Computed values

r2SCAN and HSE06 predicts that AlCr5Se8 (F-43m) has a strongest infrared line of 322 cm-1, a strongest infrared line's intensity of 1680 km/mol, a total infrared intensity of 2643 km/mol and a highest polar longitudinal frequency of 335 cm-1. r2SCAN predicts that Ca3Pd (#63) has a volume of 31.7 Å³/atom. r2SCAN predicts that CoNiZnGe (F-43m) has a log moment slope with log volume of 1.09 and a hydrostatic bulk modulus of 169 GPa. r2SCAN predicts that LaRu2Sn2 (#139) has a plasma frequency of 3.60 eV, a rms Fermi velocity of 4.90 ×10⁵ m/s, a resistivity times mean free path of 19.6 ×10⁻¹⁶ Ω m², a lowest plasma frequency of 2.91 eV, a highest plasma frequency of 4.67 eV and a resistivity times mean free path along best axis of 12.5 ×10⁻¹⁶ Ω m². HSE06 predicts that iron on the aluminum site in amorphous Al2HfO5 (remark: this method failed its lab check; a learned potential made the glass) has a standard deviation over sites of the transition level above valence band (+1/0) of 0.14 eV, a standard deviation over sites of the transition level above valence band (0/-1) of 0.12 eV and a standard deviation over sites of the transition level above valence band (-1/-2) of 0.34 eV. vdW-DF-cx predicts that Sr2Bi2O7 (#12) (in the Ba2Bi2O7 lattice) has a hole mass (harmonic mean over directions) of 2.431 m_e. r2SCAN predicts that NiCu (#164) has a reflectance (450 nm) of 64 %, a reflectance (550 nm) of 67 %, a reflectance (633 nm) of 68 % and a reflectance (650 nm) of 68 %. HSEsol gives Ca3LaSb3 (#198) a net magnetic moment of 0.00 μB/atom.